Simulation summary

Compound  Space group  Method  Calculated optical absorption onset relative to Eg [eV]  Direct absorption onset at α = 10 μm⁻¹ [eV]  Absorption coefficient at 589 nm from direct transitions [per μm]  Maximum theoretical PV efficiency for a 0.5-micrometer-thick absorber (direct absorption only) [%]
Ba3SnS4  Pmm2  r2SCAN+rVV10 shifted to the HSE06 gap  0.01  3.05  4.5  32.3